First-principles data

According to HSE06+BSE, H2AlCl5 (P1) has a lowest direct exciton binding energy of 1.969 eV, a lowest dipole-allowed exciton energy of 5.379 eV and a refractive index n at 589 nm with electron-hole interaction of 1.709. According to HSE06+BSE, rhombohedral Li2YO6I (R-3, no. 148) (16 GPa) has a lowest direct exciton binding energy of 1.563 eV, a lowest dipole-allowed exciton energy of 5.124 eV and a refractive index n at 589 nm with electron-hole interaction of 1.950. According to HSE06+BSE, tetragonal K2CsNbO4 (I-4, no. 82) has a lowest direct exciton binding energy of 1.137 eV, a lowest dipole-allowed exciton energy of 4.143 eV and a refractive index n at 589 nm with electron-hole interaction of 1.729. According to G0W0+BSE, orthorhombic CS2 (Cmce, no. 64) (4 GPa) has a lowest direct exciton binding energy of 0.976 eV and a refractive index n at 589 nm with electron-hole interaction of 2.216.